Simulation summary

[Boltzmann equation in PET-OMat, on a structure that the potential relaxed and DFT didn't, with La's mass set to 209] orthorhombic LaMnGaO5 (Pbam, No. 55), temperature: 300, mass of: La, mass: 209.0: mean lattice thermal conductivity at 300 K by the Boltzmann equation in a learned potential, with one element's mass changed = 4.08 W/(m K), lattice thermal conductivity in its best direction at 300 K by the Boltzmann equation in a learned potential, with one element's mass changed = 4.60 W/(m K), lattice thermal conductivity in its worst direction at 300 K by the Boltzmann equation in a learned potential, with one element's mass changed = 3.79 W/(m K), ratio of the best direction's lattice thermal conductivity to the worst's at 300 K by the Boltzmann equation in a learned potential, with one element's mass changed = 1.22, mean lattice thermal conductivity with one isotope of each element at 300 K by the Boltzmann equation in a learned potential, with one element's mass changed = 4.09 W/(m K), mean width of the phonons, as a share of their frequency, at 300 K by the Boltzmann equation in a learned potential, with one element's mass changed = 2.37 %
[Boltzmann equation in PET-MAD, on a structure that the potential relaxed and DFT didn't, with Li's mass set to 63.5] orthorhombic KLiCdTe2 (Pnma, No. 62), temperature: 300, mass of: Li, mass: 63.5: mean lattice thermal conductivity at 300 K by the Boltzmann equation in a learned potential, with one element's mass changed = 0.51 W/(m K), lattice thermal conductivity in its best direction at 300 K by the Boltzmann equation in a learned potential, with one element's mass changed = 0.67 W/(m K), lattice thermal conductivity in its worst direction at 300 K by the Boltzmann equation in a learned potential, with one element's mass changed = 0.39 W/(m K), ratio of the best direction's lattice thermal conductivity to the worst's at 300 K by the Boltzmann equation in a learned potential, with one element's mass changed = 1.71, mean lattice thermal conductivity with one isotope of each element at 300 K by the Boltzmann equation in a learned potential, with one element's mass changed = 0.51 W/(m K), mean width of the phonons, as a share of their frequency, at 300 K by the Boltzmann equation in a learned potential, with one element's mass changed = 5.36 %